DFT results

Q: What does r2SCAN meta-GGA give for the (001) surface plane of merwinite (tricalcium magnesium disilicate) (terminated by O (out of CaO₂) over CaO (out of CaO₂), Si, SiO₂, Ca, CaO₃, O, Mg, Mg, O, CaO₃, Ca, SiO₂, Si, CaO₂, CaO₂ and Si, from the bulk band edges)?
A: The valence band maximum below the vacuum level is 6.22 eV.